Formula; Space group; System; Theory; Splitting of the conduction edge between the spins by G0W0 from r2SCAN+U [eV]; Splitting of the valence edge between the spins by G0W0 from r2SCAN+U [eV]
FeMoO4; P2/c; start: r²SCAN+U; G0W0@r²SCAN+U; 0.00; 0.00